Computed values

r²SCAN gives cubic V₃Zn₂N (P4₁32, no. 213) (remark: without LO-TO splitting) a highest zone-center phonon of 622 cm-1. HSE06 gives the (10-3) surface of VS3 (P21/m) (ending in S (out of VS) over S, S, V (out of VS) and VS, from the bulk band edges) a surface electron affinity of 4.28 eV. r²SCAN gives tetragonal ScMg₁₄Zr (P4/mmm, no. 123) a permittivity at 633 nm (ε1) of -19 and a permittivity at 633 nm (ε2) of 21. r²SCAN gives GeSiON2 (P21) a highest polar longitudinal frequency of 1120 cm-1. r²SCAN gives Mg2ZnS3 (Cc) (at 600 K) a cubic forces at classical thermal displacements percent of harmonic of 29 and a four phonon percent of heat carrying phonons scattering of 15. r2SCAN and r2SCAN+rVV10 gives monoclinic Zn₃Te₂Se (Cc, no. 9) (remark: signs depend on the cell's orientation) a Pockels coefficient (r33) of 3.68 pm/V, a Pockels coefficient (r21) of 2.56 pm/V, a Pockels coefficient (r62) of 2.56 pm/V, a Pockels coefficient (r11) of -2.55 pm/V, a Pockels coefficient (r42) of -1.81 pm/V and a Pockels coefficient (r51) of -1.80 pm/V. HSE06+D3 predicts that a sheet of GaSF (Pnnm) (1 layer) has a cleavage energy of 0.30 J/m2. r²SCAN predicts that orthorhombic ordered PbZr₀.₂Ti₀.₈O₃ (Cmm2, no. 35) has a largest Pockels coefficient of 19.5 pm/V, a largest n3r of 278 pm/V and a largest n3r over the permittivity along the field of 6.73 pm/V.